Calculated properties

Within r2SCAN with HSE06 band edges, a V(In) center in Rh2O3(II)-type indium sesquioxide (remark: further charges may be stable) is found to have a trap level E_t − E_v (3+/2+) of 0.28 eV, a trap depth E_c − E_t (3+/2+) of 2.20 eV, a trap level E_t − E_v (2+/+) of 1.04 eV, a trap depth E_c − E_t (2+/+) of 1.44 eV, a trap level E_t − E_v (+/-) of 1.65 eV and a trap depth E_c − E_t (+/-) of 0.82 eV.